Calculated properties

Formula & Symmetry & Method & Cell volume V [Å³] & Number of formula units Z \\
\hline
VRu3 & P6_3/mmc & r2SCAN+SOC & 107.4 & 2 \\